Simulation summary

When RaBAsO5 (space group P3121) is calculated with DFT (r2SCAN), the enthalpy of formation is -2.36 eV per atom.

We ran r²SCAN+U+rVV10 on copper(II) nitrate (Cu(NO3)2) (space group Cmc21) and found that its enthalpy of formation is -0.45 eV per atom. In the lab, Cu(NO3)2 (phase not stated) shows a formation enthalpy of -302.9 kJ/mol (298 K).

When Ba2GeBi5 (space group I4mm) is calculated with r²SCAN+rVV10, the enthalpy of formation is -0.48 eV per atom.

When orthorhombic yttrium orthoaluminate is calculated with DFT (PBEsol), the enthalpy of formation is -3.43 eV per atom. Measurements on it find a formation enthalpy of -3.7589 eV/atom (perovskite, 298 K).

When TaTiIr10 (space group Pmma) (2 + 2 superlattice) is calculated with DFT (r2SCAN), the enthalpy of formation is -0.48 eV per atom.

When a random alloy of Ni0.75Fe0.25Ta2O6 (space group P42/mnm) is calculated with r²SCAN+U, the enthalpy of formation is -2.81 eV per atom.

We ran r²SCAN+U on LiCeI3 (space group P21/m) and found that its enthalpy of formation is -1.51 eV per atom.

We ran r²SCAN+rVV10 on RbNa2CuS2 (space group I4/mmm) and found that its enthalpy of formation is -1.03 eV per atom.

We ran r²SCAN+rVV10 on HoI2Cl (space group C2/m) and found that its enthalpy of formation is -1.95 eV per atom.

We ran DFT (r2SCAN) on YPaV2O8 (space group I-4m2) and found that its enthalpy of formation is -3.26 eV per atom.

When RbCdYBr5Cl (space group P1) is calculated with LAK (remark: doubtful: it includes the strain energy of another functional's geometry), the enthalpy of formation is -1.99 eV per atom.

When Ba4Lu6O13 (space group Iba2) is calculated with DFT (r2SCAN), the enthalpy of formation is -3.45 eV per atom.

We ran r²SCAN+rVV10 on Sr2BiH (space group P4/nmm) and found that its enthalpy of formation is -1.01 eV per atom.

We ran DFT (r2SCAN) on LaRh2CoGa4 (space group R-3m) and found that its enthalpy of formation is -0.62 eV per atom.

We ran DFT (r2SCAN) on Fe2Co (space group P-3m1) and found that its enthalpy of formation is -0.16 eV per atom.

We ran SevenNet-l3i5+D3(BJ) (machine-learned potential) on LiSb3O4Cl2 (space group Amm2) and found that its enthalpy of formation is -1.48 eV per atom.

When ScTaMn4 (space group F-43m) is calculated with DFT-LDA, the enthalpy of formation is -0.16 eV per atom.

When RuIrGe2 (space group Pmc21) is calculated with DFT-LDA, the enthalpy of formation is -0.30 eV per atom.

We ran vdW-DF2 on Ruddlesden-Popper Sr2TiO4 (space group I4/mmm) and found that its enthalpy of formation is -3.41 eV per atom. In experiments on it, the formation enthalpy is -2287.8 kJ/mol (tetragonal, 298 K).

When Rh3Ir5 (space group P4/mmm) is calculated with DFT (r2SCAN), the enthalpy of formation is -0.02 eV per atom.

We ran DFT (r2SCAN) on titanium niobium oxide (TiNb2O7) (space group Cm) and found that its enthalpy of formation is -3.01 eV per atom.

When Sr2LaZn (space group P4mm) is calculated with DFT (r2SCAN), the enthalpy of formation is -0.11 eV per atom.

When Cd2BiSbO6 (space group R-3) is calculated with DFT-LDA, the enthalpy of formation is -1.28 eV per atom.

When SrAg2GaSi (space group I4mm) is calculated with SevenNet-0 (machine-learned potential), the enthalpy of formation is -0.32 eV per atom.